Simulation summary

With r2SCAN meta-GGA, we obtain for Ca2ScZn3 (Cmmm) a 11 component of the elastic stiffness tensor in Voigt notation of 98.2 GPa, a 12 component of the elastic stiffness tensor in Voigt notation of 10.8 GPa, a 13 component of the elastic stiffness tensor in Voigt notation of 34.0 GPa, a 22 component of the elastic stiffness tensor in Voigt notation of 98.6 GPa, a 23 component of the elastic stiffness tensor in Voigt notation of 28.4 GPa and a 33 component of the elastic stiffness tensor in Voigt notation of 86.7 GPa.
With HSE06 hybrid DFT, we obtain for a configurationally random alloy of Bi1.25Sb0.75S3 (Pnma, #62) an Eg to the CB edge at the BZ-boundary k-point (0, 0, 0.5) of 2.03 eV and a conduction band edge near k = (0, 0.26, 0) relative to the VBM of 2.09 eV.
With r2SCAN meta-GGA, we obtain for Ac2ZnSnO6 (P21/c, #14) a principal EFG component Vzz at the Zn site of -0.31 ×10²¹ V/m², an EFG asymmetry (Zn) of 0.47, an absolute value of eQV_zz/h at the zinc nucleus of 0.905 MHz, a frequency of the uppermost Zn NQR line of 0.261 MHz, a principal EFG component Vzz at the Ac site of -24.0 ×10²¹ V/m² and an EFG asymmetry (Ac) of 0.31.
Calculations on the Pt(111)/1L-MoSi2N4 contact with r2SCAN+rVV10 yield an unrelaxed W_sep of 0.552 J m⁻², an interface distance d of 3.11 Å, a contact work function of 5.82 eV and a change in vacuum level upon adsorption of the 2D material of -0.921 eV.
With HSE06 + spin-orbit coupling, we obtain for free carriers (electrons) in LiMgAsO4 (Pnma, #62) a maximum power factor divided by relaxation time at room temperature of 2.9 ×10¹⁰ W/(m K² s), a maximum power factor divided by relaxation time at 600 K of 8.1 ×10¹⁰ W/(m K² s) and a maximum power factor divided by relaxation time at 900 K of 15 ×10¹⁰ W/(m K² s).
Calculations on Pr4CoNi (Pmc21, #26) with r2SCAN, quasi-harmonic to first order yield an average linear CTE at room temperature (r2SCAN) of 10.7 ×10⁻⁶ K⁻¹, a r2SCAN average linear TEC in the range 300–1000 K of 11.0 ×10⁻⁶ K⁻¹, a r2SCAN Grüneisen parameter γ at room temperature of 0.92 and a r2SCAN thermal pressure coefficient at room temperature of 1.45 MPa/K.
Calculations on TiNbC (P-3m1, #164) (2 + 2 superlattice) with DFT (PBEsol) yield a V/N of 13.3 Å³/atom.
With HSE06 hybrid DFT, we obtain for Ga4NP2As (Pmm2, #25) (on the lattice of Ga4NP2Sb) a calculated electronic band gap of 0.74 eV.
Calculations on LaY2In3 (P4/mmm, #123) with HSE06 hybrid DFT yield a density of electronic states g(E) within roughly 0.2 eV on either side of the Fermi level of 0.416 states/eV per atom.
With r2SCAN+U shifted to the HSE06 gap, we obtain for Ba2FeOsO6 (R-3m, #166) a no(589 nm) of 2.48 and a refractive index nc at 589 nm of 2.61.
Calculations on FrMn5Te8 (C2/m) with r2SCAN+rVV10 yield a μ_0M_s of 0.59 T and a spin polarization at the Fermi level of 99 %.
Calculations on K2NiCrSe4 (Fddd, #70) with r2SCAN+rVV10 yield a product of resistivity and electron mean free path along the least favourable axis of 507 ×10⁻¹⁶ Ω m² and a spin polarization of the current of 100 %.